DFT results

BaLaCuSi3 (space group Fmmm) was studied in r²SCAN, where its ħω_p (intraband, unscreened) equals 2.57 eV, its unscreened plasma energy (minimum over polarisation directions) equals 1.96 eV, its lowest volume plasmon energy Ep equals 12.22 eV, its αs (opaque sample) equals 55 %, its visible light transmission (VLT) through a 10 nm film equals 28 % and its hyperbolic window width equals 0.00 eV.
Within r2SCAN+rVV10, Hg1 P1 S4 Tl1 (space group P21/m, #11) is found to have a hole eff. mass (b direction) of 0.56 mₑ, a hole effective mass mh* at 2° from [100] of 5.1 mₑ and a hole eff. mass (2° from ab-plane normal) of 26 mₑ.